formula & space group & method & unit cell volume [Å³] & number of formula units Z \\
\hline
CdMnSi & P4/nmm, #129 & HSE06 & 111.5 & 2 \\